Computed values

| Crystal | Space group | Theory | Poisson's ratio | Crystallographic density Dx [g/cc] | Bulk modulus −V(∂P/∂V) [GPa] |
|---|---|---|---|---|---|
| V7Ru | Im-3m | DFT-r2SCAN | 0.43 | 7.21 | 214 |
| SnGa4Zn3La2 | P-4m2 | DFT-r2SCAN | 0.29 | 7.02 | 72.9 |